Computed values

Q: What does r2SCAN+rVV10 give for PdNaRbSb2 (Cmcm)?
A: The colour CIELAB (L*) is 77, the colour CIELAB (a*) is 0.00, the colour CIELAB (b*) is 12 and the colour CIELAB (C*) is 12.

Q: What does r2SCAN+U give for TiVO3 (R3c) (at 300 K)?
A: The frequency below which heat is carried (50%) is 107 cm-1 and the frequency below which heat is carried (90%) is 240 cm-1.

Q: What does r2SCAN+rVV10 give for C13H10Ag3As2NO5 (P-1)?
A: The mean Bader charge (Ag) is 0.63 e, the mean Bader charge (C) is -0.02 e, the mean Bader charge (As) is 2.46 e, the mean Bader charge (O) is -1.18 e, the mean Bader charge (N) is -1.42 e and the mean Bader charge (H) is 0.07 e.

Q: What does DFT-PBEsol give for Ga3In2BSb6 (Pmm2)?
A: The lowest optical phonon at the zone centre (negative if imaginary) is 29.11 cm⁻¹.

Q: What does r2SCAN+SOC give for Na3PO2S2 (Pbca)?
A: The valence spin splitting is 0.00 meV, the valence spin splitting coefficient α is 0.00 eV Å, the conduction spin splitting is 0.00 meV and the conduction spin splitting coefficient α is 0.00 eV Å.

Q: What does DFT (r2SCAN) give for AuRb (Fm-3m)?
A: The magnetic moment is 0.00 μB/atom.

Q: What does DFT (r2SCAN) give for the (100) surface of Pd4Ag3Ga (I4/mmm) (10.4 Å film)?
A: The density of states within about 0.2 eV of the Fermi level is 0.250 states/eV per atom.

Task: estimate the hybrid DFT (HSE06) result for Ga2At3 (I41/amd) (under biaxial strain of -1.5% in the (110) plane).
Answer: volume 37.1 Å³/atom

Q: What does DFT (r2SCAN) give for NpPS4 (I41/acd)?
A: The hole mass (along c) is 48 m_e.

Q: What does hybrid DFT (HSE06) give for NbTi2Ge3 (P-6m2) (remark: doubtful: it includes the strain energy of another functional's geometry)?
A: The formation energy is -0.41 eV/atom.

Task: estimate the DFT (r2SCAN) result for Bi4Si3O12 (I-43d) (remark: without LO-TO splitting).
Answer: highest zone-center phonon 984 cm-1

Task: estimate the DFT (r2SCAN) result for Nb3B2 (P4/mbm).
Answer: thermal pressure at 300 K (a) 3.8 MPa/K, thermal pressure at 300 K (b) 3.8 MPa/K and thermal pressure at 300 K (c) 3.8 MPa/K

Task: estimate the PET-MAD-S 1.6 (machine-learned potential) result for PdNbGe (P63mc).
Answer: elastic constant C44 66.94 GPa, Poisson's ratio (Hill average) 0.353, longitudinal speed of sound in a polycrystal 4.902 km/s, transverse speed of sound in a polycrystal 2.337 km/s and elastic Debye temperature 309.7 K

Q: What does hybrid DFT (HSE06) give for CdCa2SO6 (R-3)?
A: The lowest optical phonon at the zone centre (negative if imaginary) is 131.6 cm⁻¹.

Task: estimate the DFT (r2SCAN) result for Ce(SeO3)2 (P21/c).
Answer: elastic constant (C44) 34.9 GPa, elastic constant (C55) 21.0 GPa, elastic constant (C66) 28.9 GPa, elastic constant (C15) 8.2 GPa, elastic constant (C25) 9.6 GPa and elastic constant (C35) 3.8 GPa

Q: What does DFT-PBEsol give for VHfCN (Pmn21)?
A: The bulk modulus is 248 GPa.